Computed values

K2SrCu [P-3m1] by DFT (r2SCAN) -> unit cell volume (Z = 2) 402.3 Å³
Cr3SnO8 [P2] by DFT (r2SCAN) -> unit cell volume (Z = 1) 120.5 Å³
Sr2Pt3Ag4 [Fmmm] by MACE-MPA-0 (machine-learned potential) -> unit cell volume (36 atoms) 756.1 Å³
bct Sn [I4/mmm] by DFT-LDA -> unit cell volume (2 atoms) 51.77 Å³, volume per atom 25.89 Å³
manganese aluminum [Pnma] by DFT (r2SCAN) -> unit cell volume 111.7 Å³, number of formula units Z 4
Ba2MgSe2F2 [P-4m2] by DFT (PBEsol) -> unit cell volume 167.4 Å³, number of atoms in the cell 7
NbWMo2C2 [P21] by SevenNet-l3i5 (machine-learned potential) -> unit cell volume (12 atoms) 156.3 Å³
BaSrAgB2S6 [Cm] by TM -> unit cell volume (22 atoms) 478.9 Å³, volume per atom 21.77 Å³
BeMo3Se4 [P1] by DFT (r2SCAN) -> unit cell volume 314.6 Å³, number of atoms in the cell 16
CuC4NH3I [P-1] by rev-vdW-DF2 -> unit cell volume 254.7 Å³, number of atoms in the cell 20
CsCl-type CdY by DFT (r2SCAN) -> unit cell volume 52.15 Å³, number of formula units Z 1
Cr2Ni3Pt3 [Pmmm] by DFT (r2SCAN) -> unit cell volume 104.6 Å³, number of formula units Z 1
PtNi6Cu [P4/mmm] by DFT (PBEsol) -> unit cell volume (Z = 1) 88.93 Å³, volume per atom 11.12 Å³
VW2P [I-42m] by DFT (r2SCAN) -> unit cell volume 447.4 Å³, number of formula units Z 8
InTaO3 [R32] by CHGNet 0.3.0 (machine-learned potential) -> unit cell volume (hexagonal axes, 30 atoms) 455.3 Å³
V2In [I4/mmm] by PET-MAD-S 1.6 (machine-learned potential) -> unit cell volume (6 atoms) 94.75 Å³, volume per atom 15.79 Å³
Au3Ga3Sn2 [Pmm2] by DFT (PBE) -> unit cell volume (Z = 1) 188.0 Å³, volume per atom 23.50 Å³
BiSeO [I4/mmm] by optB88-vdW -> unit cell volume 260.4 Å³, number of atoms in the cell 12, volume per atom 21.70 Å³
Gd6C2O3N [C2/m] by DFT (r2SCAN) -> unit cell volume (24 atoms) 374.9 Å³
Mn(NH3)2Br2 [C2/m] by r²SCAN+rVV10 -> unit cell volume 276.5 Å³, number of formula units Z 2, volume per atom 12.57 Å³
Zn2ZrN2 [P-3m1] by hybrid DFT (HSE06) -> unit cell volume (Z = 1) 63.62 Å³
Y2ZnGa [P4/mmm] by DFT (r2SCAN) -> unit cell volume 90.60 Å³, number of formula units Z 1, volume per atom 22.65 Å³
Ti2NbCu [Fm-3m] by OFR2 -> unit cell volume (16 atoms) 245.2 Å³, volume per atom 15.32 Å³
In2S3 [Cmc21] by r²SCAN+D3(BJ)-ATM -> unit cell volume (20 atoms) 479.2 Å³